DFT results

According to r²SCAN, Ni5RuAl6 [Cmmm] has a states at the Fermi level per eV per atom of its element (Ni 3d) of 0.52, a states at the Fermi level per eV per atom of its element (Ru 4d) of 0.71 and a states at the Fermi level per eV per atom of its element (Al 3p) of 0.23. At the r²SCAN level, Hf6Ge2B [P-62m] shows a states at the Fermi level per eV per atom of its element (Hf 5d) of 0.53, a states at the Fermi level per eV per atom of its element (Ge 4s) of 0.005, a states at the Fermi level per eV per atom of its element (Ge 4p) of 0.10 and a states at the Fermi level per eV per atom of its element (B 2p) of 0.069.